Simulation summary

| Crystal | Space group | Functional | Result |
|---|---|---|---|
| TiCo4Pt | F-43m | DFT-PBEsol | unit cell volume (Z = 4) 286.2 Å³; volume per atom 11.92 Å³ |
| graphite (carbon) | No. 194 | PBE+D3 | unit cell volume (4 atoms) 35.48 Å³; volume per atom 8.870 Å³ |
| Ac4KCs3Cl16 | No. 166 | DFT-HSE06 | unit cell volume (hexagonal axes, 72 atoms) 2452 Å³ |
| GaHf4Si | No. 97 | MACE-MPA-0 (machine-learned potential) | unit cell volume (12 atoms) 228.5 Å³; volume per atom 19.04 Å³ |
| HfFe6Ge4Si2 | P6/mmm | DFT-r2SCAN | unit cell volume 173.5 Å³; number of formula units Z 1 |
| Zn12Li14N13 | No. 1 | DFT-r2SCAN | unit cell volume (39 atoms) 371.3 Å³; volume per atom 9.520 Å³ |
| NaGe3P3 | No. 26 | DFT-PBE | unit cell volume (Z = 2) 328.4 Å³ |
| NaLaHf2O6 | R3 | DFT-r2SCAN | unit cell volume (hexagonal axes, Z = 3) 399.1 Å³ |